Nb2Pt3 (space group Immm) | mBEEF | cell volume 155.2 Å³ | number of formula units Z 2 | volume per atom 15.52 Å³